First-principles data

Q: What does HSE06+BSE give for InLaBi2O6 [R3, #146] (remark: doubtful)?
A: The Eb^exc of the direct-exciton ground state is 0.394 eV, the optical gap (lowest bright exciton) is 3.932 eV, the strong-absorption onset (α = 10 μm⁻¹) is 3.796 eV, the reflectivity R(λ = 589 nm) is 18.34 % and the RI at 589 nm is 2.498.

Task: estimate the G0W0+BSE result for a sheet of MgI2 [P3m1] (1 layer).
Answer: Eb^exc of the direct-exciton ground state 1.263 eV and optical gap (lowest bright exciton) 5.736 eV

Task: estimate the HSE06+BSE result for TiSrF6 [R-3, #148].
Answer: Eb^exc of the direct-exciton ground state 3.979 eV, optical gap (lowest bright exciton) 4.364 eV and n at 589 nm including e–h interaction 1.532

Q: What does HSE06+BSE give for ZrMg2O4 [C2/m, #12]?
A: The Eb^exc of the direct-exciton ground state is 0.883 eV, the optical gap (lowest bright exciton) is 5.036 eV and the n at 589 nm including e–h interaction is 1.909.

Task: estimate the HSE06+BSE result for TlZnCsH4 [I4mm, #107].
Answer: Eb^exc of the direct-exciton ground state 0.393 eV, optical gap (lowest bright exciton) 2.703 eV and n at 589 nm including e–h interaction 3.003

Q: What does HSE06+BSE give for Ba2AlTaO6 [Fm-3m] (+1.5% uniaxial strain along [001])?
A: The Eb^exc of the direct-exciton ground state is 0.705 eV and the n at 589 nm including e–h interaction is 2.246.

Task: estimate the HSE06+BSE result for ordered Mg0.75Zn0.25O [I-42m, #121].
Answer: Eb^exc of the direct-exciton ground state 0.529 eV, optical gap (lowest bright exciton) 3.842 eV and n at 589 nm including e–h interaction 1.845

Task: estimate the HSE06+BSE result for ZnBa2O2Br2 [C2/m, #12].
Answer: Eb^exc of the direct-exciton ground state 0.695 eV and n at 589 nm including e–h interaction 2.059

Q: What does HSE06+BSE give for ZnMg5O6 [P-6m2, #187] (+1% equibiaxial strain in (11-20))?
A: The Eb^exc of the direct-exciton ground state is 0.788 eV, the optical gap (lowest bright exciton) is 3.724 eV and the n at 589 nm including e–h interaction is 1.779.

Q: What does HSE06+BSE give for TiBaP2O8 [P-3, #147]?
A: The Eb^exc of the direct-exciton ground state is 1.233 eV, the optical gap (lowest bright exciton) is 3.678 eV, the strong-absorption onset (α = 10 μm⁻¹) is 3.711 eV, the reflectivity R(λ = 589 nm) is 11.09 % and the RI at 589 nm is 1.998.